Calculated properties

- Cs2SeO3 (space group #164): r2SCAN unit cell volume 301.4 Å³, number of atoms in the cell 12
- TaNi5 (space group #65): EAM (force field) unit cell volume 138.8 Å³, number of atoms in the cell 12
- AuCu3-type UAl3: r2SCAN cell volume V 78.84 Å³, number of atoms in the cell 4
- LiMg2Si (space group #225): PBE conventional cell volume (Z = 4) 289.9 Å³, volume per atom 18.12 Å³
- MgCr4Te8 (space group #166): PBE unit cell volume (hexagonal axes, Z = 3) 1062 Å³
- Ni2Mn2Th5N9 (space group #71): r²SCAN+rVV10 conventional cell volume (36 atoms) 478.8 Å³, volume per atom 13.30 Å³
- K2CuF4 (space group #14): r2SCAN unit-cell volume (Z = 2) 223.7 Å³
- AgAu (space group #51): r²SCAN-L unit cell volume (Z = 2) 71.64 Å³
- RbIrTe2 (space group #166): PET-OMAD-S (machine-learned potential) cell volume (hexagonal axes, Z = 3) 344.7 Å³
- Sc4AlInN6 (space group #6): PBEsol cell volume (12 atoms) 131.4 Å³
- Nd2GeCl2 (space group #164): r²SCAN+rVV10 volume of the conventional unit cell (Z = 1) 141.5 Å³
- fluorite-type CoSi2: PET-MAD-S 1.6 (machine-learned potential) volume of the conventional unit cell (12 atoms) 149.7 Å³, volume per atom 12.47 Å³
- BaSrOsH6 (space group #216): r2SCAN cell volume 484.8 Å³, number of formula units Z 4, volume per atom 13.47 Å³
- MgZrO3 (space group #161): r2SCAN cell volume (hexagonal axes, Z = 6) 344.7 Å³, volume per atom 11.49 Å³
- Cs2SrMgBi2 (space group #115): HSE06 conventional cell volume 266.8 Å³, number of formula units Z 1
- MgScN (space group #166): r2SCAN volume of the conventional unit cell (hexagonal axes, 18 atoms) 257.2 Å³, volume per atom 14.29 Å³
- MoVS2Se2 (space group P3m1): LDA conventional cell volume 106.5 Å³, number of atoms in the cell 6
- Cs4CdBi2 (space group #166): r2SCAN cell volume V (hexagonal axes) 1232 Å³, number of atoms in the cell 21
- Tl2CdSnSe4 (space group I-42m): HSE06 cell volume (16 atoms) 467.7 Å³, volume per atom 29.23 Å³
- Pt6Cu5Sn (space group #71): r²SCAN+rVV10 unit-cell volume (Z = 2) 335.0 Å³
- Ga4Te3Se3 (space group #1): PBEsol+D3(BJ) cell volume V 262.1 Å³, number of formula units Z 1
- K2CuCo2(SH)S3 (space group #39): r2SCAN volume of the conventional unit cell 773.6 Å³, number of atoms in the cell 40, volume per atom 19.34 Å³
- SnSb7 (space group #148): PBE cell volume V (hexagonal axes, Z = 3) 733.2 Å³
- PbSi2 (space group #156): LDA unit cell volume (Z = 2) 152.0 Å³